Simulation summary

With r2SCAN meta-GGA, we obtain for Ba2Si3 [Cmcm] an interband ε2 (0.5 eV) of 37, an interband ε2 (0.75 eV) of 33, an interband ε2 (1 eV) of 29, an interband ε2 (1.25 eV) of 15, an interband ε2 (1.5 eV) of 7.4 and an interband ε2 (2 eV) of 5.1.
Calculations on MgRuSn [P4/nmm] with r2SCAN meta-GGA yield an interband ε2 (3 eV) of 11 and an interband ε2 (5 eV) of 8.5.
With r2SCAN meta-GGA, we obtain for Nb3Pd2 [I4/mmm] an interband ε2 (0.5 eV) of 57, an interband ε2 (0.75 eV) of 55, an interband ε2 (1 eV) of 51, an interband ε2 (1.25 eV) of 42, an interband ε2 (1.5 eV) of 44 and an interband ε2 (2 eV) of 25.
With r2SCAN meta-GGA, we obtain for BaAu3Si [R3m] an interband ε2 (0.5 eV) of 14, an interband ε2 (0.75 eV) of 13, an interband ε2 (1 eV) of 16, an interband ε2 (1.25 eV) of 20, an interband ε2 (1.5 eV) of 24 and an interband ε2 (2 eV) of 11.
Calculations on Zr2NiGe [P21/m] with r2SCAN meta-GGA yield an interband ε2 (0.5 eV) of 79, an interband ε2 (0.75 eV) of 39, an interband ε2 (1 eV) of 23, an interband ε2 (1.25 eV) of 22, an interband ε2 (1.5 eV) of 21 and an interband ε2 (2 eV) of 15.
With r2SCAN meta-GGA, we obtain for ScHfRhPd [F-43m] an interband ε2 (0.5 eV) of 80, an interband ε2 (0.75 eV) of 25, an interband ε2 (1 eV) of 15, an interband ε2 (1.25 eV) of 11, an interband ε2 (1.5 eV) of 9.2 and an interband ε2 (2 eV) of 7.1.
With r2SCAN meta-GGA, we obtain for CaScAuSn [F-43m] an interband ε2 (3 eV) of 14 and an interband ε2 (5 eV) of 6.2.
Calculations on Ag2Ga10Sn [Fmmm] with r2SCAN meta-GGA yield an interband ε2 (0.5 eV) of 226, an interband ε2 (0.75 eV) of 147, an interband ε2 (1 eV) of 112, an interband ε2 (1.25 eV) of 74, an interband ε2 (1.5 eV) of 45 and an interband ε2 (2 eV) of 24.
With r2SCAN meta-GGA, we obtain for NbPd14Sb [P4/mmm] an interband ε2 (0.5 eV) of 109, an interband ε2 (0.75 eV) of 67, an interband ε2 (1 eV) of 51, an interband ε2 (1.25 eV) of 45, an interband ε2 (1.5 eV) of 42 and an interband ε2 (2 eV) of 29.
With r2SCAN meta-GGA, we obtain for MgAg6Sb [P4/mmm] an interband ε2 (3 eV) of 8.0 and an interband ε2 (5 eV) of 4.3.
Calculations on Th2Cd3Sn3 [Pmmm] with r2SCAN meta-GGA yield an interband ε2 (3 eV) of 9.6 and an interband ε2 (5 eV) of 9.5.
Calculations on VMo5 [Cmmm] with r2SCAN meta-GGA yield an interband ε2 (3 eV) of 23 and an interband ε2 (5 eV) of 17.